Simulation summary

[PW91] BCoFe [Ima2, No. 46]: total magnetic moment = 2.87 μB/formula unit
[r²SCAN+rVV10] C4CrMo4Ta [P2/m, No. 10] (remark: another spin order may be lower): total magnetic moment = 1.57 μB/formula unit
[r2SCAN] V5MoNi2 [P-4m2]: total magnetic moment = 1.6 μB/formula unit
[optB86b-vdW] Al3FeZr2 [P63/mmc, No. 194] (remark: not the ground state; doubtful): total magnetic moment = 0.63 μB/formula unit
[r²SCAN+rVV10] Ge2Na3ScSe6 [P312, No. 149]: total magnetic moment = 0.00 μB/formula unit
[PBEsol] IrO12Y6 [R-3, No. 148] (remark: other calculations of this phase find no net moment): total magnetic moment = 3.00 μB/formula unit
[r²SCAN+rVV10] ScTe2 [P-3m1]: total magnetic moment = 0.00 μB/formula unit
[r2SCAN] OSSc2 [R3m, No. 160]: total magnetic moment = 0.00 μB/formula unit
[r2SCAN] BeLiNi2 [Fm-3m, No. 225]: total magnetic moment = 0.00 μB/formula unit
[optB86b-vdW] FePSe [Pmn21, No. 31] (remark: other calculations of this phase find no net moment): total magnetic moment = 0.75 μB/formula unit
[HSE06] Ba12Ca7GeMo8O48Sr4 [Cm, No. 8]: total magnetic moment = 0.00 μB/formula unit
[r²SCAN+rVV10] CrZrSe3F [C2/m] (remark: the magnetic order is undecided): total magnetic moment = 3.0 μB/formula unit
[HSE06] BPSi2 [I-42d, No. 122]: total magnetic moment = 0.00 μB/formula unit
[LAK] TiCoNi2 [P4/mmm] (remark: doubtful): total magnetic moment = 0.87 μB/formula unit
[PBEsol+SOC] Co3PtAl4 [Im-3m] (remark: another spin order may be lower): total magnetic moment = 1.26 μB/formula unit
[PBE] GdMgAu2 [P4/mmm]: total magnetic moment = 7.19 μB/formula unit